Calculated properties

Formula & Symmetry & Functional & Result \\
\hline
Cu2AgSn6 & C2/m & r²SCAN & volume of the conventional unit cell 409.5 Å³; number of atoms in the cell 18; volume per atom 22.75 Å³ \\
monoclinic indium niobate & - & GGA-PBE & volume of the conventional unit cell (12 atoms) 149.6 Å³ \\
Ba$_3$SnTe$_3$S & Cm & GGA-PBEsol & volume of the conventional unit cell (32 atoms) 1180 Å³ \\
Ba2SrSi3O9 & R-3m & HSE & volume of the conventional unit cell (hexagonal axes) 513.3 Å³; number of formula units Z 3 \\
Er3AsS2 & P-3m1 & r²SCAN & volume of the conventional unit cell (Z = 1) 127.9 Å³ \\
Y$_2$ScAl$_2$InN$_6$ & C2/m & GGA-PBEsol & volume of the conventional unit cell 277.8 Å³; number of formula units Z 2 \\
Ba3Sn2P4 & P21/c & r2SCAN+rVV10 & volume of the conventional unit cell 1110 Å³; number of formula units Z 4; volume per atom 30.83 Å³ \\
Ni$_3$Pb$_2$S$_2$ & R-3m & SCAN & volume of the conventional unit cell (hexagonal axes) 368.8 Å³; number of atoms in the cell 21; volume per atom 17.56 Å³ \\
Ba$_{12}$Sr$_5$PtU$_6$O$_{36}$ & P-1 & HSE & volume of the conventional unit cell (60 atoms) 1022 Å³ \\
Ge7Si5C2 & R3m & r2SCAN+SOC & volume of the conventional unit cell (hexagonal axes) 783.3 Å³; number of formula units Z 3 \\
Y$_5$AlN$_6$ & Cmmm & r2SCAN+D3(BJ)-ATM & volume of the conventional unit cell 330.4 Å³; number of atoms in the cell 24 \\
YNbO4 & P21/c & GGA-PBEsol & volume of the conventional unit cell 155.4 Å³; number of atoms in the cell 12 \\
LiTiIrSn & F-43m & PET-OMat-S (machine-learned potential) & volume of the conventional unit cell 251.9 Å³; number of atoms in the cell 16; volume per atom 15.75 Å³ \\
K$_3$Ag$_3$Sb$_2$ & R-3m & GGA-PBEsol & volume of the conventional unit cell (hexagonal axes) 717.0 Å³; number of atoms in the cell 24 \\
Ta$_3$Co$_4$Al & P4/mmm & MACE-MPA-0 (machine-learned potential) & volume of the conventional unit cell (Z = 1) 108.8 Å³ \\
Cs$_3$Ga$_2$Sb$_3$ & P-62m & r2SCAN+rVV10 & volume of the conventional unit cell (Z = 1) 324.5 Å³ \\
Cd$_4$ZnSeTe$_4$ & I-4m2 & r²SCAN & volume of the conventional unit cell (20 atoms) 650.6 Å³ \\
TlCaPO$_4$ & P2$_1$/m & r2SCAN+rVV10 & volume of the conventional unit cell 220.1 Å³; number of formula units Z 2 \\
Po$_2$Te$_3$ & C2/m & r2SCAN+rVV10 & volume of the conventional unit cell 680.0 Å³; number of formula units Z 4; volume per atom 34.00 Å³ \\
Pb$_7$CdGa$_{16}$Te$_{16}$Se$_{16}$ & C2 & GGA-PBEsol & volume of the conventional unit cell (Z = 2) 3184 Å³ \\
MgPb$_4$S$_2$Se$_3$ & R3m & r²SCAN & volume of the conventional unit cell (hexagonal axes) 1015 Å³; number of atoms in the cell 30 \\
HfTaMoC$_3$ & P-3m1 & r²SCAN & volume of the conventional unit cell (Z = 2) 135.4 Å³ \\
Cu$_2$Tl$_2$SiGeSe$_8$ & C2 & r²SCAN & volume of the conventional unit cell (28 atoms) 733.6 Å³ \\
La$_2$MgGa$_3$ & Fmmm & r²SCAN & volume of the conventional unit cell (48 atoms) 1196 Å³ \\
HfSn$_2$SSe$_5$ & Cm & r2SCAN+D3(BJ) & volume of the conventional unit cell (Z = 2) 462.3 Å³ \\
Mg3NiO4 & Pm-3m & GGA-PBEsol & volume of the conventional unit cell 73.11 Å³; number of atoms in the cell 8 \\
Ta$_2$CrRu$_3$ & R-3m & r²SCAN & volume of the conventional unit cell (hexagonal axes) 267.8 Å³; number of atoms in the cell 18 \\
CoAl2 & P-3m1 & LDA & volume of the conventional unit cell 38.96 Å³; number of atoms in the cell 3 \\
Y7Bi4 & C2/m & r2SCAN+rVV10 & volume of the conventional unit cell (Z = 4) 1329 Å³ \\
HfTi5N6 & C2/m & r²SCAN & volume of the conventional unit cell (24 atoms) 237.1 Å³ \\
TiIrGe & F-43m & PET-MAD-S 1.6 (machine-learned potential) & volume of the conventional unit cell (12 atoms) 210.6 Å³ \\
Pb$_3$SnTi$_2$O$_9$ & P4/mmm & r²SCAN & volume of the conventional unit cell (15 atoms) 189.8 Å³; volume per atom 12.65 Å³ \\